DFT results

| Crystal | Space group | Functional | Remark | Mean hole mass in HSE06 [mₑ] |
|---|---|---|---|---|
| SrCaYRuO6 | Pc | HSE06 with spin-orbit coupling where it matters, averaged at 300 K, over all directions | without spin-orbit coupling | 3.63 |
| Hg3V2O6 | C2/m | HSE06 with spin-orbit coupling where it matters, averaged at 300 K, over all directions | - | 0.84 |